Simulation summary

According to DFT-r2SCAN, CuGaAl4Se8 (space group P-42m) has a mean Bader charge (Cu) of 0.42 e, a mean Bader charge (Ga) of 1.08 e, a mean Bader charge (Al) of 2.21 e and a mean Bader charge (Se) of -1.29 e. At the DFT-r2SCAN level, the 99Ru nuclear gamma resonance (NGR) spectrum of FeRu4Ga3 (space group P4/mmm) shows a mean isomer shift against Ru metal of -0.47 mm/s. At the DFT-r2SCAN level, Sr2Pt3ZnGa4 (space group P-4m2) shows a formation energy of -0.81 eV/atom. At the DFT-r2SCAN level, Zr2PtZn16 (space group R3m) shows an electrons per atom (filled shells, Zr 4d) of 3.8, a band centre from the Fermi level (filled shells, Zr 4d) of -1.89 eV, an electrons per atom (filled shells, Pt 5d) of 9.3, a band centre from the Fermi level (filled shells, Pt 5d) of -3.51 eV, an electrons per atom (filled shells, Zn 3d) of 10 and a band centre from the Fermi level (filled shells, Zn 3d) of -7.86 eV. According to DFT-r2SCAN, Nd2Zn6Ge3 (space group P-62m) has an interband ε2 (0.5 eV) of 7.6, an interband ε2 (0.75 eV) of 16, an interband ε2 (1 eV) of 22, an interband ε2 (1.25 eV) of 23, an interband ε2 (1.5 eV) of 27 and an interband ε2 (2 eV) of 40. At the r2SCAN shifted to the HSE06 gap level, MgIrTaO6 (space group P42nm) shows a refractive index at 589 nm (across c) of 3.35 and a refractive index at 589 nm (along c) of 3.33. According to r2SCAN with spin–orbit coupling, electrons in the conduction band of Ba4PtO6 (space group R-3c) has a Seebeck coefficient at 600 K (doping 1e+18 per cm³) of -767 μV/K, a Seebeck coefficient at 600 K (doping 1e+19 per cm³) of -568 μV/K, a Seebeck coefficient at 600 K (doping 1e+20 per cm³) of -369 μV/K and a Seebeck coefficient at 600 K (doping 1e+21 per cm³) of -167 μV/K. According to r2SCAN with spin–orbit coupling, Mo3MnB4 (space group Pmm2) has a magnetic anisotropy constant of 0.30 MJ/m³, a magnetic anisotropy energy of 0.15 meV per magnetic atom, a magnetic anisotropy field of 1.9 T, a magnetic hardness parameter of 1.52, a bound on the energy product of 33 kJ/m³ and a spin magnetisation of 0.40 T.